Computed values

| crystal | symmetry | functional | result |
|---|---|---|---|
| SrMg2PtSi | I4mm | r²SCAN+D3(BJ) | unit cell volume (Z = 2) 217.1 Å³ |
| RbKO | R-3m | vdW-DF3-opt2 | volume of the unit cell (hexagonal axes, Z = 6) 459.9 Å³; volume per atom 25.55 Å³ |